DFT results

## Rh(001)/tetragonal zirconia-type ZrO2(101)
r2SCAN+rVV10 results
remark: this method failed a lab check: a work of adhesion's change between two substrates
work of separation: 1.65 J/m²
work of adhesion (at most twice the metal's surface energy): 1.65 J/m²
contact angle: 118 degrees

## C6H4BrNO2 (space group #14)
HSE06 results
calculated least direct gap: 4.41 eV
calculated band gap with spin-orbit coupling: 4.27 eV

## GaNi6Nb (space group #123)
MACE-MPA-0 (machine-learned potential) results
remark: without LO-TO splitting
highest zone-center phonon frequency: 254 cm-1

## Al3GeN (space group #221), 12 GPa
HSE06 results
calculated band gap: 0.0 eV